Calculated properties

At the r2SCAN+rVV10 level, MnSbSe$_4$ (space group C2/m, #12) shows a D(E$_F$) of 0.26 per eV per atom.
According to r2SCAN, Sc$_8$IrIn$_2$ (space group Immm, #71) has a D(E$_F$) of 0.67 per eV per atom.
According to r2SCAN, La$_2$Mg$_4$NiPt (space group Amm2, #38) has a D(E$_F$) of 0.55 per eV per atom.
According to r2SCAN, Ta$_2$Pt$_9$Al (space group P4/mmm, #123) has a D(E$_F$) of 0.54 per eV per atom.
According to r2SCAN, Sr6Pd2In (space group Immm) has a D(E$_F$) of 0.67 per eV per atom.
According to r2SCAN, Ti6MoAl3 (space group P21/m) has a D(E$_F$) of 0.64 per eV per atom.
At the r2SCAN level, MnNi3 (space group Pmmm) shows a D(E$_F$) of 0.68 per eV per atom.
According to r2SCAN, Hf6WBi2 (space group P-62m) has a D(E$_F$) of 0.57 per eV per atom.
At the r2SCAN+rVV10 level, SrTa$_4$S$_8$ (space group P$\bar{1}$, #2) shows a D(E$_F$) of 0.37 per eV per atom.
According to r2SCAN, ScCr$_2$B$_6$ (space group P6/mmm, #191) has a D(E$_F$) of 0.20 per eV per atom.
At the r2SCAN level, rock-salt YAs (space group Fm$\bar{3}$m, #225) shows a D(E$_F$) of 0.076 per eV per atom.
At the r2SCAN+rVV10 level, Ba$_2$AgAuSb$_2$ (space group P$\bar{6}$m2, #187) shows a D(E$_F$) of 0.014 per eV per atom.